Ba2Bi2S5 (C2/m) / r2SCAN + SOC (remark: The undoped crystal's own electrons and holes change the coefficient by 10 μV/K or more up to 10¹⁸ per cm³ at 900 K, and the second set's often at heavier doping and lower temperature too. Those values hang on the gap, and on giving electrons and holes the same relaxation time. r2SCAN usually makes a gap too narrow. HSE06 gives these bands a gap of 1.28 eV) / intrinsic conductivity normalised by the scattering time τ along the axis of highest σ at 600 K 0.00049 ×10¹⁸ per Ω m s / intrinsic conductivity normalised by the scattering time τ along the axis of highest σ at 900 K 0.028 ×10¹⁸ per Ω m s / undoped σ/τ along the second-best conducting axis at 600 K 0.00043 ×10¹⁸ per Ω m s / undoped σ/τ along the second-best conducting axis at 900 K 0.026 ×10¹⁸ per Ω m s / relaxation-time-normalized conductivity at 600 K (undoped, third-highest principal value) 8.4e-05 ×10¹⁸ per Ω m s / relaxation-time-normalized conductivity at 900 K (undoped, third-highest principal value) 0.0058 ×10¹⁸ per Ω m s
Li2SiSe3 (No. 36) / DFT (r2SCAN) / average QTAIM atomic volume of Li 3.9 Å3 / average QTAIM atomic volume of Si 8.6 Å3 / average QTAIM atomic volume of Se 40.6 Å3
MoPd2Au (R3m) / DFT (r2SCAN) (remark: metallic, and in good metals electrons carry most of the heat) / Pugh's ratio B/G 7.65 / longitudinal sound velocity 4.08 km/s / vt 1.36 km/s / average acoustic velocity 1.55 km/s / Debye characteristic temperature 184 K / κL,min 0.60 W/m·K
C5H4NO3PSn (No. 14) / r2SCAN+rVV10 / elastic stiffness constant C44 10.0 GPa / elastic stiffness constant C55 15.8 GPa / elastic stiffness constant C66 6.1 GPa / elastic stiffness constant C15 -2.3 GPa / elastic stiffness constant C25 3.1 GPa / elastic stiffness constant C35 -7.1 GPa
PdPt2Zn3 (No. 123) / PBEsol + SOC / Tc using a Morel–Anderson pseudopotential μ* of 0.10 0.00 K / Tc using a Morel–Anderson pseudopotential μ* of 0.16 0.00 K
VCo3 (No. 221), palladium at the vanadium position, substitution level 1/8 / optB86b-vdW (remark: doubtful: it includes the strain energy of another functional's geometry) / substitution energy E_sub 2.5 eV
β-gallium oxide, sulfur at the oxygen position adjacent to nitrogen at the oxygen position / DFT (r2SCAN) (remark: N_O–S_O(+5) may not be converged; the host may rearrange around N_O–S_O(+5)) / metastable (5+/4+) thermodynamic transition level above the valence band edge 0.21 eV
BaNiPdSb2 (I-4m2) / DFT (r2SCAN) / principal component of the electric field gradient at the antimony site 21.4 ×10²¹ V/m² / asymmetry parameter of the electric field gradient at Sb 0.15 / Sb quadrupolar coupling constant CQ (absolute value) 281 MHz / highest ν_NQR(Sb) 84.1 MHz
BaCaAg2As2 (P-3m1) / r2SCAN+rVV10 / Pugh's ratio B/G 1.66 / longitudinal sound velocity 4.14 km/s / vt 2.39 km/s / average acoustic velocity 2.66 km/s / Debye characteristic temperature 273 K / κL,min 0.59 W/m·K
As2Te2Se (R-3m), Te vacancy / r2SCAN+rVV10 with HSE06 band edges (remark: further charges may be stable) / (2+/0) thermodynamic transition level above the valence band edge 0.55 eV / (2+/0) thermodynamic transition level below the conduction band edge 0.27 eV
FeNi2Ge2As (Pnma) / DFT (PBEsol) / atomic volume 13 A^3/atom
SrAl2HfO6 (No. 146) / HISS (remark: doubtful) / directionally averaged hole effective mass (harmonic mean) 1.510 m₀